{"compound": "aluminum germanide Al₃Ge₂", "space_group": "P4₁32", "method": "DFT (r2SCAN)", "volume [Å³/atom]": 18.2}
{"compound": "CoMoF7", "space_group": "P21/m", "method": "r²SCAN+U+rVV10", "calculated band gap [eV]": 1.46}
{"compound": "zincblende GaAs", "system": "B_Ga-Cu_Ga", "method": "hybrid DFT (HSE06)", "remark": "another spin is within 0.1 eV", "net spin moment (charge 0) [μB]": 0}
{"compound": "Ba4 O1 S1 Se2", "space_group": "Imma", "method": "DFT (r2SCAN)", "r2SCAN gap without the coupling [eV]": 2.06}